First-principles data

[hybrid DFT (HSE06)] Ru3Ir [Cmmm, No. 65]: unit cell volume = 107.4 Å³, number of formula units Z = 2
[WC] BeHg3O4 [I-42m]: conventional cell volume = 222.1 Å³, number of atoms in the cell = 16
[DFT (r2SCAN)] Sc3GaO4 [P21/m]: unit cell volume (16 atoms) = 228.6 Å³, volume per atom = 14.29 Å³
[DFT (r2SCAN)] AuBaRa [R3m, No. 160]: unit cell volume (hexagonal axes, Z = 3) = 470.9 Å³